Simulation summary

When orthorhombic Ni3GaP3 (space group Pmn2_1) is calculated with r2SCAN+rVV10, the unit cell volume is 544.7 Å³ and the number of formula units Z is 6.
When cubic Pb4Te3Se (space group Pm-3m) is calculated with PET-MAD-S 1.6 (machine-learned potential), the unit cell volume is 271.0 Å³ and the number of formula units Z is 1.
We ran r2SCAN+rVV10 on orthorhombic KNa2PO4 (space group Pmn2_1) and found that its volume of the conventional unit cell is 224.3 Å³, its number of formula units Z is 2 and its volume per atom is 14.02 Å³.
We ran r2SCAN+rVV10 on orthorhombic PdS2 and found that its unit cell volume is 229.0 Å³ and its number of formula units Z is 4.
When orthorhombic AlGa3N2AsSb (space group Pmm2) is calculated with r²SCAN, the conventional cell volume (8 atoms) is 138.2 Å³ and the volume per atom is 17.27 Å³.
When zinc-blende CdTe is calculated with r²SCAN, the volume of the conventional unit cell (8 atoms) is 279.6 Å³.
When orthorhombic CrCoRu2P2 (space group Pmn2_1) is calculated with DFT-LDA, the unit-cell volume is 137.0 Å³ and the number of atoms in the cell is 12.
When triclinic CaAg4O3 (space group P-1) is calculated with r²SCAN, the volume of the unit cell (80 atoms) is 1318 Å³.
We ran r²SCAN on orthorhombic Lu2Fe3O7 (space group Pnnm) and found that its conventional cell volume (48 atoms) is 576.5 Å³.
We ran GGA-PBEsol on hexagonal Cr2GaN (space group P6_3/mmc) and found that its conventional cell volume (8 atoms) is 86.37 Å³.
We ran r2SCAN+rVV10 on monoclinic Cs2Cd7SnSe10 (space group C2/c) and found that its unit cell volume (160 atoms) is 5011 Å³.
When rhombohedral TaNb2WSi4 (space group R3m) is calculated with GGA-PBE, the volume of the unit cell (hexagonal axes, 24 atoms) is 403.0 Å³.
We ran HSEsol+SOC on orthorhombic Mg2CdY3Au2Ag (space group Amm2) and found that its volume of the conventional unit cell (Z = 2) is 398.5 Å³.
We ran PET-OMat-S (machine-learned potential) on orthorhombic BaSrRu2O6 (space group Imm2) and found that its cell volume V is 258.1 Å³, its number of formula units Z is 2 and its volume per atom is 12.90 Å³.
We ran r2SCAN+rVV10 on rhombohedral CsNdTe2 (space group R-3m) and found that its unit cell volume (hexagonal axes, Z = 3) is 493.3 Å³ and its volume per atom is 41.11 Å³.
We ran HSE on rhombohedral Li4BeN2 (space group R-3m) and found that its cell volume V (hexagonal axes, Z = 3) is 192.2 Å³.